First-principles data

formula, symmetry, method, result
NiSiAsO, P4/nmm, r²SCAN, ε1 at 633 nm 4.4; imaginary part of the dielectric function at 633 nm 16
KBa₄F₁₀, I4/m, r²SCAN, Curie temperature (Tc) 44 K; T_MFA 59 K; Weiss temperature θW 59 K; magnon bandwidth W 545 meV